First-principles data

rev-vdW-DF2 run on monoclinic Hf2 S4 Se2 Ta1 (Cm) finished: mean distance between the tantalum site and the 6 closest atoms = 2.509 Å